DFT results

[DFT-PBEsol] ZrNb2Mn (P4/mmm), +3% uniaxial strain along [110]: density of states within about 0.2 eV of the Fermi level = 0.951 states/eV per atom, mean Fermi velocity = 3.686 10⁵ m/s, energy relative to the unstrained cell = 1.831 meV/atom, uniaxial stress, positive in tension = 1.633 GPa
[DFT-r2SCAN] spinel tricobalt tetraselenide (Fd-3m, no. 227), T/K = 300: frequency below which heat is carried (50%) = 60 cm-1, frequency below which heat is carried (90%) = 145 cm-1